We ran DFT-r2SCAN on Li7Ba2NiN4 in Imm2 (remark: the magnetic order is undecided) and found that its magnetic moment per formula unit is 1.00 μB.

We ran DFT-PBEsol on HfTa2N in P4/nmm and found that its magnetic moment per formula unit is 0.00 μB.

We ran DFT-r2SCAN on Ca2Cu3Ga6 in P-62m and found that its magnetic moment per formula unit is 0.00 μB.

We ran DFT-r2SCAN on FePd4Co2Pt2 in C2/m (remark: another spin order may be lower) and found that its magnetic moment per formula unit is 9.58 μB.

We ran DFT-HSE06 on GdTbP<sub>2</sub>O<sub>8</sub> in No. 119 (remark: 4f moments left out; the magnetic order is undecided) and found that its magnetic moment per formula unit is 7.00 μB.

We ran mBJ on GaCo<sub>2</sub>LiS<sub>4</sub> in No. 121 and found that its magnetic moment per formula unit is 0.00 μB.

We ran DFT-r2SCAN on monocalcium silicate in No. 63 and found that its magnetic moment per formula unit is 0.00 μB.

We ran DFT-r2SCAN on GaSmGe in No. 109 (remark: 4f moments left out) and found that its magnetic moment per formula unit is 0.00 μB.

When MgBi<sub>2</sub>I<sub>2</sub> in No. 166 is calculated with r²SCAN+rVV10, the magnetic moment per formula unit is 0.00 μB.

We ran DFT-HSE06 on FeScC<sub>2</sub> in No. 38 (remark: other calculations of this phase find no net moment) and found that its magnetic moment per formula unit is 1.76 μB.

When K<sub>5</sub>SiN<sub>3</sub> in No. 2 is calculated with DFT-r2SCAN (remark: the magnetic order is undecided), the magnetic moment per formula unit is 0.00 μB.

When Tl6Se2S in P-3 is calculated with HSE06+D3, the magnetic moment per formula unit is 0.00 μB.

We ran DFT-r2SCAN on Pd2CuSn in Pmma and found that its magnetic moment per formula unit is 0.00 μB.

We ran DFT-PBE on Be<sub>3</sub>Mg<sub>2</sub>F<sub>10</sub> in No. 25 and found that its magnetic moment per formula unit is 0.00 μB.

When FeOCl in P2/c is calculated with rVV10, the magnetic moment per formula unit is 0.00 μB.

When Ag<sub>2</sub>AuNi<sub>5</sub> in No. 42 is calculated with HISS (remark: another spin order may be lower), the magnetic moment per formula unit is 5.07 μB.

We ran DFT-r2SCAN on Cd<sub>5</sub>Co<sub>2</sub>Hf<sub>4</sub> in No. 10 and found that its magnetic moment per formula unit is 0.00 μB.

We ran PBE+U on MgLa2VO6 in R-3 and found that its magnetic moment per formula unit is 1.0 μB.

We ran DFT-r2SCAN on AgLiF<sub>4</sub> in No. 15 and found that its magnetic moment per formula unit is 0.00 μB.

When Ruddlesden-Popper FeSr<sub>2</sub>O<sub>4</sub> is calculated with DFT-PBE, the magnetic moment per formula unit is 3.30 μB.

When PtCo<sub>4</sub>Mn<sub>5</sub> in No. 123 is calculated with DFT-PBEsol (remark: another spin order may be lower), the magnetic moment per formula unit is 20.93 μB.

We ran DFT-r2SCAN on CoHf3S6 in R-3 and found that its magnetic moment per formula unit is 1.81 μB.

When SiTeO<sub>5</sub> in No. 165 is calculated with r²SCAN+rVV10, the magnetic moment per formula unit is 0.00 μB.

We ran DFT-r2SCAN on Be<sub>5</sub>CN<sub>2</sub> in No. 186 and found that its magnetic moment per formula unit is 0.00 μB.